Simulation summary

1. tetragonal CuInS2(110) on a cubic Si(110) substrate: r2SCAN+rVV10 with HSE06 band edges valence offset (film less substrate) -0.53 eV; vs observed: the interface of Si with CuInS2: valence band offset 0.08 eV (in size, core-level XPS)